Computed values

TiPtAl (P6₃/mmc), neutral Al_Ti defect, pure-element reservoirs, 36-atom supercell
functional: WC
remark: doubtful: it includes the strain energy of another functional's geometry
formation energy: 0.49 eV